First-principles data

Task: estimate the DD-RSH-CAM result for interstitial Sc in SrSc2O4 (space group Pnma).
Answer: (+3/+2) level relative to the valence band maximum 4.71 eV and (+3/+2) level's depth below the conduction band minimum 1.83 eV

Q: What does r²SCAN with HSE06 band edges give for O vacancy in Bi2O2(SO4) (space group C2/c) (site 8f at 0.25 0.47 0.62) (remark: further charges may be stable)?
A: The zero-phonon energy for hole capture at a centre of charge 0 is 2.36 eV, the relaxation energy for hole capture in charge state 0 is 0.88 eV, the mean phonon energy of the q → q + 1 hole-capture transition with q = 0 is 38 meV, the lower-bound estimate of the Huang–Rhys parameter S for hole trapping in charge state 0 is 23.5, the classical hole capture barrier (q = 0) is 0.62 eV and the emission maximum assuming radiative hole capture by a center of charge 0 is 1.47 eV.

Task: estimate the r²SCAN+U result for K2Cu(SO4)2·6H2O (space group P21/c).
Answer: energy above the hull (EAH) 0.0 meV atom⁻¹ and D_calc 2.27 g/cc
In experiments on it, the density is 2.22 g/cm³ (cyanochroite, single crystal).

Q: What does GGA-PBEsol give for cesium potassium indium chloride (CsK2InCl6) (space group R3) (remark: without LO-TO splitting)?
A: The ω_max(Γ) is 261 1/cm.